Formula & Space group & Method & Remark & Formation energy from the elements [eV/atom] \\
\hline
CuIrTi4 & P4/mmm, no. 123 & HSE06 & doubtful: it includes the strain energy of another functional's geometry & -0.46 \\
oP10-CrB4 & - & HSE06 & doubtful: it includes the strain energy of another functional's geometry & -0.13 \\